Computed values

## orthorhombic SnGe2Te3 (No. 71)
r2SCAN+rVV10 results
permittivity at 633 nm (ε1): -31
permittivity at 633 nm (ε2): 38

## trigonal V3Si2O5(OH)4 (No. 157)
HSE06 results
calculated least direct gap: 2.05 eV

## Ba3SrNi2 (C2/m)
r2SCAN+rVV10 results
elastic constant (C44): 7.2 GPa
elastic constant (C55): 9.1 GPa
elastic constant (C66): 4.9 GPa
elastic constant (C15): 3.0 GPa
elastic constant (C25): 0.0 GPa
elastic constant (C35): 4.1 GPa

## P63/mcm Ta5N6(10-10) on I41/a CaMoO4(001)
r2SCAN+rVV10 with HSE06 band edges results
remark: this method failed a lab check: a barrier's change between two metals on one substrate
electron barrier: 0.692 eV
hole barrier: 4.13 eV